DFT results

Pb2FeMoLa2 [P-4m2]
functional: DFT-PBEsol
remark: another spin order may be lower
M_tot per f.u.: 1.73 μB

BeMn2Li3P3 [Cm]
functional: r²SCAN+rVV10
M_tot per f.u.: 0.00 μB

ReBa2O3N [Cmcm]
functional: DFT-r2SCAN
remark: the magnetic order is undecided
M_tot per f.u.: 0.51 μB

MgCoAl2 [Cmcm]
functional: DFT-PBE
M_tot per f.u.: 0.00 μB

Mn2CoInN [P4/mmm]
functional: sX-LDA
remark: other calculations of this phase find no net moment
M_tot per f.u.: 9.26 μB

Re4As6S3 [R3m]
functional: DFT-r2SCAN
M_tot per f.u.: 0.00 μB

NbVO4 [I-4m2]
functional: LAK
remark: another spin order may be lower
M_tot per f.u.: 1.99 μB

BaLa6O20P4 [P-1]
functional: DFT-HSE06
M_tot per f.u.: 0.00 μB

Sm2O2S [P-3m1]
functional: DFT (LDA)
remark: other calculations of this phase find no net moment
M_tot per f.u.: 10.0 μB

BiIrLaO6 [P-31c]
functional: DFT-PBEsol
remark: another spin order may be lower
M_tot per f.u.: 0.98 μB

ZnMnF4 [Cmmm]
functional: DFT-PBE
remark: other calculations of this phase find no net moment
M_tot per f.u.: 5.00 μB

Co6W6B [Fd-3m]
functional: DFT-PBE
M_tot per f.u.: 0.01 μB

IrThI [P4/nmm]
functional: r²SCAN+rVV10
M_tot per f.u.: 0.00 μB

W12TiIn11O48 [Cmmm]
functional: r²SCAN+U
remark: the magnetic order is undecided
M_tot per f.u.: 13.00 μB

Y2Al [Cmcm]
functional: DFT-r2SCAN
M_tot per f.u.: 0.00 μB

Cd2RuC6N6 [P-31m]
functional: r²SCAN+rVV10
M_tot per f.u.: 0.00 μB

OsW [Pm-3m]
functional: DFT-PBE
M_tot per f.u.: 0.00 μB

VAu3 [Pm-3m]
functional: HSEsol
remark: other calculations of this phase find no net moment
M_tot per f.u.: 3.30 μB

Ni3TlO6 [C2/m]
functional: r²SCAN+U
remark: the magnetic order is undecided
M_tot per f.u.: 3.0 μB

Nb2S3 [P2_1/m]
functional: DFT-r2SCAN
M_tot per f.u.: 0.1 μB

Sn4CoMn [I4/m]
functional: DFT-r2SCAN
M_tot per f.u.: 1.01 μB

Ba2CoTeO6 [I4/mmm]
functional: DFT-r2SCAN
M_tot per f.u.: 0.00 μB

NiCo2Rh3 [R32]
functional: rSCAN
remark: another spin order may be lower
M_tot per f.u.: 7.18 μB

IrNiSi [F-43m]
functional: DFT-r2SCAN
M_tot per f.u.: 0.00 μB